Calculated properties

potassium hexafluoropalladate(IV) (K₂PdF₆) in No. 164, n-type conduction by r²SCAN + spin-orbit coupling -> 900 K Seebeck coefficient when doped to 1e+18 carriers per cubic centimeter -849 μV/K, 900 K Seebeck coefficient when doped to 1e+19 carriers per cubic centimeter -650 μV/K, 900 K Seebeck coefficient when doped to 1e+20 carriers per cubic centimeter -452 μV/K, 900 K Seebeck coefficient when doped to 1e+21 carriers per cubic centimeter -251 μV/K
Y2ScN3 in P-3m1, holes by r²SCAN + spin-orbit coupling (remark: The undoped crystal's own electrons and holes change the coefficient by 10 μV/K or more up to 10¹⁹ per cm³ at 600 K and up to 10¹⁹ at 900 K, and the second set's often at heavier doping and lower temperature too. Those values, of which some even have their sign reversed, hang on the gap, and on giving electrons and holes the same relaxation time. r2SCAN usually makes a gap too narrow. HSE06 gives these bands a gap of 0.98 eV) -> 900 K Seebeck coefficient when doped to 1e+18 carriers per cubic centimeter -106 μV/K, 900 K Seebeck coefficient when doped to 1e+19 carriers per cubic centimeter 165 μV/K, 900 K Seebeck coefficient when doped to 1e+20 carriers per cubic centimeter 274 μV/K, 900 K Seebeck coefficient when doped to 1e+21 carriers per cubic centimeter 122 μV/K